When K2GaAlO4 (P2/m) is calculated with DFT (LDA), the mean atomic volume is 11.2 A^3/atom.

We ran DFT (r2SCAN) on a-Zr<sub>0.72</sub>Fe<sub>0.28</sub> (remark: a learned potential made the glass; this method failed its lab check) and found that its phonon thermal conductivity at 300 K is 0.63 W m-1 K-1.

When Al<sub>5</sub>CuSe<sub>8</sub> (F-43m) (600 K) is calculated with DFT (r2SCAN), the force from third-order IFCs as % of that from second-order IFCs at classical thermal displacements is 25, the four-phonon percentage of the total scattering rate of heat-carrying phonons is 11 and the off-diagonal contribution to lattice thermal conductivity in percent is 14.

When WTi<sub>3</sub>N<sub>6</sub> (P6<sub>3</sub>/mcm) is calculated with DFT (r2SCAN), the mean atomic volume is 10.9 A^3/atom.